Task: estimate the r2SCAN meta-GGA result for hexagonal intermetallic Nb2PtAl3 (P6_3/mmc, hexagonal).
Answer: Drude plasma frequency 2.90 eV, √⟨v_F²⟩ 4.76 ×10⁵ m/s, product of resistivity and mean free path 29.1 ×10⁻¹⁶ Ω m², smallest principal plasma frequency 2.24 eV, maximum plasma energy ħω_p 3.89 eV and ρ0λ along the best axis 16.7 ×10⁻¹⁶ Ω m²

Q: What does r2SCAN meta-GGA give for La2TiIr3Ge4 (P-4m2)?
A: The Drude plasma frequency is 3.65 eV, the √⟨v_F²⟩ is 3.70 ×10⁵ m/s, the product of resistivity and mean free path is 15.6 ×10⁻¹⁶ Ω m², the smallest principal plasma frequency is 2.09 eV, the maximum plasma energy ħω_p is 4.21 eV and the ρ0λ along the best axis is 12.5 ×10⁻¹⁶ Ω m².

Task: estimate the r2SCAN+rVV10 result for tetragonal strontium rhodium iridium silicide (Sr2RhIrSi2) (P-4m2, tetragonal).
Answer: Drude plasma frequency 3.50 eV, √⟨v_F²⟩ 5.17 ×10⁵ m/s, product of resistivity and mean free path 21.0 ×10⁻¹⁶ Ω m², smallest principal plasma frequency 3.19 eV, maximum plasma energy ħω_p 4.05 eV and ρ0λ along the best axis 16.4 ×10⁻¹⁶ Ω m²

Task: estimate the r2SCAN meta-GGA result for trigonal Mn4Zn2CN (P-3m1, trigonal).
Answer: Drude plasma frequency 2.75 eV, √⟨v_F²⟩ 2.45 ×10⁵ m/s, product of resistivity and mean free path 17.7 ×10⁻¹⁶ Ω m², smallest principal plasma frequency 1.57 eV, maximum plasma energy ħω_p 3.19 eV and ρ0λ along the best axis 13.7 ×10⁻¹⁶ Ω m²

Task: estimate the r2SCAN+U+rVV10 result for monoclinic cesium copper molybdenum bromide (CsCu2MoBr8) (C2/m, monoclinic).
Answer: Drude plasma frequency 0.46 eV, √⟨v_F²⟩ 1.08 ×10⁵ m/s, product of resistivity and mean free path 263 ×10⁻¹⁶ Ω m², smallest principal plasma frequency 0.28 eV, maximum plasma energy ħω_p 0.68 eV and ρ0λ along the best axis 133 ×10⁻¹⁶ Ω m²

Q: What does r2SCAN meta-GGA give for tetragonal intermetallic Ta4FeCu (P4/mcc, tetragonal)?
A: The Drude plasma frequency is 2.23 eV, the √⟨v_F²⟩ is 1.95 ×10⁵ m/s, the product of resistivity and mean free path is 21.1 ×10⁻¹⁶ Ω m², the smallest principal plasma frequency is 1.96 eV, the maximum plasma energy ħω_p is 2.68 eV and the ρ0λ along the best axis is 15.4 ×10⁻¹⁶ Ω m².

Task: estimate the r2SCAN meta-GGA result for BaLaPt10 (Pmmm).
Answer: Drude plasma frequency 4.54 eV, √⟨v_F²⟩ 4.78 ×10⁵ m/s, product of resistivity and mean free path 12.2 ×10⁻¹⁶ Ω m², smallest principal plasma frequency 3.92 eV, maximum plasma energy ħω_p 5.58 eV and ρ0λ along the best axis 8.08 ×10⁻¹⁶ Ω m²

Task: estimate the r2SCAN meta-GGA result for tetragonal intermetallic VMoRu2 (P4/mmm, tetragonal).
Answer: Drude plasma frequency 5.02 eV, √⟨v_F²⟩ 5.05 ×10⁵ m/s, product of resistivity and mean free path 11.3 ×10⁻¹⁶ Ω m², smallest principal plasma frequency 3.57 eV, maximum plasma energy ħω_p 5.61 eV and ρ0λ along the best axis 9.24 ×10⁻¹⁶ Ω m²

Task: estimate the r2SCAN meta-GGA result for monoclinic intermetallic CoPt (Cm, monoclinic).
Answer: Drude plasma frequency 5.67 eV, √⟨v_F²⟩ 4.86 ×10⁵ m/s, product of resistivity and mean free path 9.37 ×10⁻¹⁶ Ω m², smallest principal plasma frequency 5.02 eV, maximum plasma energy ħω_p 6.70 eV and ρ0λ along the best axis 6.35 ×10⁻¹⁶ Ω m²

Task: estimate the r2SCAN meta-GGA result for tetragonal strontium iron rhodium germanide (SrFeRhGe2) (I-4m2, tetragonal).
Answer: Drude plasma frequency 2.09 eV, √⟨v_F²⟩ 2.88 ×10⁵ m/s, product of resistivity and mean free path 34.3 ×10⁻¹⁶ Ω m², smallest principal plasma frequency 1.77 eV, maximum plasma energy ħω_p 2.24 eV and ρ0λ along the best axis 28.8 ×10⁻¹⁶ Ω m²

Q: What does r2SCAN meta-GGA give for YZr2Co3 (P4/mmm)?
A: The Drude plasma frequency is 3.79 eV, the √⟨v_F²⟩ is 4.93 ×10⁵ m/s, the product of resistivity and mean free path is 17.9 ×10⁻¹⁶ Ω m², the smallest principal plasma frequency is 2.86 eV, the maximum plasma energy ħω_p is 4.18 eV and the ρ0λ along the best axis is 15.0 ×10⁻¹⁶ Ω m².

Q: What does r2SCAN meta-GGA give for tetragonal intermetallic V5Mn4Ga (P4/mmm, tetragonal)?
A: The Drude plasma frequency is 3.00 eV, the √⟨v_F²⟩ is 2.57 ×10⁵ m/s, the product of resistivity and mean free path is 17.1 ×10⁻¹⁶ Ω m², the smallest principal plasma frequency is 0.37 eV, the maximum plasma energy ħω_p is 3.67 eV and the ρ0λ along the best axis is 11.5 ×10⁻¹⁶ Ω m².

Task: estimate the r2SCAN meta-GGA result for Y2Au3Zn9 (Cmcm).
Answer: Drude plasma frequency 3.44 eV, √⟨v_F²⟩ 4.22 ×10⁵ m/s, product of resistivity and mean free path 19.2 ×10⁻¹⁶ Ω m², smallest principal plasma frequency 3.33 eV, maximum plasma energy ħω_p 3.53 eV and ρ0λ along the best axis 18.3 ×10⁻¹⁶ Ω m²

Q: What does r2SCAN meta-GGA give for cubic strontium magnesium tantalum oxide (Sr2MgTaO6) (Fm-3m, cubic)?
A: The Drude plasma frequency is 2.04 eV, the √⟨v_F²⟩ is 2.59 ×10⁵ m/s, the product of resistivity and mean free path is 31.8 ×10⁻¹⁶ Ω m² and the charge-current spin polarization Pj is -100 %.

Q: What does r2SCAN meta-GGA give for monoclinic samarium cobalt germanide (Sm3Co2Ge4) (C2/m, monoclinic)?
A: The Drude plasma frequency is 2.11 eV, the √⟨v_F²⟩ is 2.70 ×10⁵ m/s, the product of resistivity and mean free path is 32.4 ×10⁻¹⁶ Ω m², the smallest principal plasma frequency is 1.59 eV, the maximum plasma energy ħω_p is 2.47 eV and the ρ0λ along the best axis is 24.4 ×10⁻¹⁶ Ω m².

Task: estimate the r2SCAN+rVV10 result for BaPd2Bi2 (P21/m).
Answer: Drude plasma frequency 3.94 eV, √⟨v_F²⟩ 5.60 ×10⁵ m/s, product of resistivity and mean free path 18.9 ×10⁻¹⁶ Ω m², smallest principal plasma frequency 2.34 eV, maximum plasma energy ħω_p 4.58 eV and ρ0λ along the best axis 14.4 ×10⁻¹⁶ Ω m²

Q: What does r2SCAN meta-GGA give for monoclinic intermetallic Ca2Au2Sn (C2/c, monoclinic)?
A: The Drude plasma frequency is 2.85 eV, the √⟨v_F²⟩ is 5.14 ×10⁵ m/s, the product of resistivity and mean free path is 34.9 ×10⁻¹⁶ Ω m², the smallest principal plasma frequency is 2.18 eV, the maximum plasma energy ħω_p is 3.51 eV and the ρ0λ along the best axis is 25.2 ×10⁻¹⁶ Ω m².

Task: estimate the r2SCAN meta-GGA result for Ca2LaAg2 (P4/mbm).
Answer: Drude plasma frequency 2.61 eV, √⟨v_F²⟩ 3.51 ×10⁵ m/s, product of resistivity and mean free path 28.2 ×10⁻¹⁶ Ω m², smallest principal plasma frequency 2.16 eV, maximum plasma energy ħω_p 3.35 eV and ρ0λ along the best axis 18.7 ×10⁻¹⁶ Ω m²

Task: estimate the r2SCAN meta-GGA result for orthorhombic intermetallic SrMgAl2 (Cmcm, orthorhombic).
Answer: Drude plasma frequency 3.66 eV, √⟨v_F²⟩ 5.75 ×10⁵ m/s, product of resistivity and mean free path 22.1 ×10⁻¹⁶ Ω m², smallest principal plasma frequency 3.45 eV, maximum plasma energy ħω_p 3.81 eV and ρ0λ along the best axis 21.1 ×10⁻¹⁶ Ω m²

Task: estimate the r2SCAN meta-GGA result for Nb4Mo11B20 (Immm).
Answer: Drude plasma frequency 5.27 eV, √⟨v_F²⟩ 5.31 ×10⁵ m/s, product of resistivity and mean free path 10.3 ×10⁻¹⁶ Ω m², smallest principal plasma frequency 4.10 eV, maximum plasma energy ħω_p 5.91 eV and ρ0λ along the best axis 8.30 ×10⁻¹⁶ Ω m²

Task: estimate the r2SCAN meta-GGA result for Pd5PtAu2 (Pbam).
Answer: Drude plasma frequency 5.06 eV, √⟨v_F²⟩ 3.67 ×10⁵ m/s, product of resistivity and mean free path 8.98 ×10⁻¹⁶ Ω m², smallest principal plasma frequency 4.98 eV, maximum plasma energy ħω_p 5.20 eV and ρ0λ along the best axis 8.72 ×10⁻¹⁶ Ω m²

Task: estimate the r2SCAN meta-GGA result for monoclinic intermetallic Ag2ZnGa6 (C2/m, monoclinic).
Answer: Drude plasma frequency 6.16 eV, √⟨v_F²⟩ 10.3 ×10⁵ m/s, product of resistivity and mean free path 14.2 ×10⁻¹⁶ Ω m², smallest principal plasma frequency 5.14 eV, maximum plasma energy ħω_p 7.63 eV and ρ0λ along the best axis 9.89 ×10⁻¹⁶ Ω m²

Q: What does r2SCAN+U give for Cr2O3F (Imma)?
A: The Drude plasma frequency is 1.67 eV, the √⟨v_F²⟩ is 1.92 ×10⁵ m/s, the product of resistivity and mean free path is 36.2 ×10⁻¹⁶ Ω m², the smallest principal plasma frequency is 1.42 eV, the maximum plasma energy ħω_p is 1.86 eV and the ρ0λ along the best axis is 31.0 ×10⁻¹⁶ Ω m².

Q: What does r2SCAN meta-GGA give for tetragonal intermetallic Pd2Pt6In (P4_2/mnm, tetragonal)?
A: The Drude plasma frequency is 4.52 eV, the √⟨v_F²⟩ is 3.49 ×10⁵ m/s, the product of resistivity and mean free path is 9.99 ×10⁻¹⁶ Ω m², the smallest principal plasma frequency is 4.45 eV, the maximum plasma energy ħω_p is 4.56 eV and the ρ0λ along the best axis is 9.63 ×10⁻¹⁶ Ω m².

Q: What does r2SCAN meta-GGA give for cubic manganese iron nickel silicide (MnFeNiSi) (F-43m, cubic)?
A: The Drude plasma frequency is 4.57 eV, the √⟨v_F²⟩ is 5.43 ×10⁵ m/s, the product of resistivity and mean free path is 13.2 ×10⁻¹⁶ Ω m² and the charge-current spin polarization Pj is 100 %.

Task: estimate the r2SCAN meta-GGA result for Ni3Ga (P63/mmc).
Answer: Drude plasma frequency 2.76 eV, √⟨v_F²⟩ 2.16 ×10⁵ m/s, product of resistivity and mean free path 15.8 ×10⁻¹⁶ Ω m², smallest principal plasma frequency 2.01 eV, maximum plasma energy ħω_p 3.84 eV and ρ0λ along the best axis 8.82 ×10⁻¹⁶ Ω m²

Q: What does r2SCAN meta-GGA give for LaYCo4P4 (P4/mmm)?
A: The Drude plasma frequency is 3.95 eV, the √⟨v_F²⟩ is 4.56 ×10⁵ m/s, the product of resistivity and mean free path is 14.8 ×10⁻¹⁶ Ω m², the smallest principal plasma frequency is 3.93 eV, the maximum plasma energy ħω_p is 4.01 eV and the ρ0λ along the best axis is 14.5 ×10⁻¹⁶ Ω m².

Task: estimate the r2SCAN+rVV10 result for monoclinic V3Te4Se2 (C2/m, monoclinic).
Answer: Drude plasma frequency 2.37 eV, √⟨v_F²⟩ 3.99 ×10⁵ m/s, product of resistivity and mean free path 38.4 ×10⁻¹⁶ Ω m², smallest principal plasma frequency 1.18 eV, maximum plasma energy ħω_p 3.05 eV and ρ0λ along the best axis 24.2 ×10⁻¹⁶ Ω m²

Q: What does r2SCAN meta-GGA give for tetragonal titanium chromium germanide (Ti2CrGe2) (P4/mbm, tetragonal)?
A: The Drude plasma frequency is 2.83 eV, the √⟨v_F²⟩ is 2.65 ×10⁵ m/s, the product of resistivity and mean free path is 17.2 ×10⁻¹⁶ Ω m², the smallest principal plasma frequency is 2.52 eV, the maximum plasma energy ħω_p is 3.36 eV and the ρ0λ along the best axis is 13.6 ×10⁻¹⁶ Ω m².

Task: estimate the r2SCAN meta-GGA result for orthorhombic intermetallic CaCuGa (Imm2, orthorhombic).
Answer: Drude plasma frequency 4.11 eV, √⟨v_F²⟩ 5.60 ×10⁵ m/s, product of resistivity and mean free path 18.4 ×10⁻¹⁶ Ω m², smallest principal plasma frequency 3.05 eV, maximum plasma energy ħω_p 5.00 eV and ρ0λ along the best axis 14.2 ×10⁻¹⁶ Ω m²

Q: What does r2SCAN meta-GGA give for La3Ni2Sn2 (Immm)?
A: The Drude plasma frequency is 2.00 eV, the √⟨v_F²⟩ is 2.33 ×10⁵ m/s, the product of resistivity and mean free path is 30.2 ×10⁻¹⁶ Ω m², the smallest principal plasma frequency is 1.35 eV, the maximum plasma energy ħω_p is 2.66 eV and the ρ0λ along the best axis is 17.1 ×10⁻¹⁶ Ω m².

Task: estimate the r2SCAN meta-GGA result for tetragonal nickel copper antimonide (Ni2CuSb) (I4/mmm, tetragonal).
Answer: Drude plasma frequency 6.67 eV, √⟨v_F²⟩ 6.91 ×10⁵ m/s, product of resistivity and mean free path 7.63 ×10⁻¹⁶ Ω m², smallest principal plasma frequency 6.61 eV, maximum plasma energy ħω_p 6.70 eV and ρ0λ along the best axis 7.60 ×10⁻¹⁶ Ω m²